Calculated properties

With r²SCAN, we obtain for H at an interstitial site in Zr2PbO2 [I4/mmm, tetragonal] an E_b of one added H atom of 0.20 eV, an effective volume of one added hydrogen atom of 2.9 Å3 and a ΔM_tot of the cell on adding one H atom of 0.00 μ_B.